Computed values

compound  space group  method  remark  total magnetic moment [μB/formula unit]
ZnRh3Sr2  R-3m  DFT (r2SCAN)  -  0.00
MnBaAs  P4/nmm  v2-sregTM  other calculations of this phase find no net moment  1.90
ZnS2O4  C2/c  r2SCAN+rVV10  -  0.00
B2 TlMg  Pm-3m  DFT (r2SCAN)  -  0.00
Fe6Nb7  R-3m  N12  other calculations of this phase find no net moment  7.58
Ni4LuGd  F-43m  DFT (r2SCAN)  -  0.00
Ir7Co  Fm-3m  vdW-DF2  -  2.37
RuWO5  I4mm  DFT (r2SCAN)  another spin order may be lower  1.65
In8Ca  Fmmm  DFT (r2SCAN)  -  0.00
Li4CaLa2Al2N6  C2/m  hybrid DFT (HSE06)  -  0.00
Ga2La3Si  Pnma  DFT (r2SCAN)  -  1.10
UKCsBr6  F-43m  r2SCAN-L  another spin order may be lower  2.00
Al4Cu9Sr  I4/mcm  DFT (r2SCAN)  -  0.00
RbIBr2  Pnma  r2SCAN+rVV10  -  0.00
FeCs3I5F  Pc  r2SCAN+U  -  0.00
TaCrCuO4  P4122  DFT (r2SCAN)  -  0.00
BaIrH6  R-3m  SCAN  another spin order may be lower  1.00
Rh5Cr  C2/m  DFT (r2SCAN)  -  1.18
Ni3Co3FeMn  P4mm  DFT (PBE)  another spin order may be lower  10.56
In5CoCe  P4/mmm  DFT (PBE)  -  0.90
PdNiF4  P-421m  DFT (r2SCAN)  -  0.00
Hf2BSe  P63/mmc  DFT (PBE)  -  0.00
β-MnB  -  vdW-DF-C09  -  1.66
BiNaS2  Fdd2  r2SCAN+rVV10  -  0.00